First-principles data

formula & space group & functional & isotropic Eliashberg T_c (r2SCAN) [K] & experiment \\
\hline
orthorhombic CaZn₂ intermetallic & Imma, No. 74 & isotropic Eliashberg theory in r2SCAN & 0.1 & - \\
tetragonal La₄Sb₃ (lanthanum antimonide) & I4/mmm, No. 139 & isotropic Eliashberg theory in r2SCAN & 4.6 & La4Sb3 (anti-Th3P4 type, I-43d): superconducting temperature = 0.25 K \\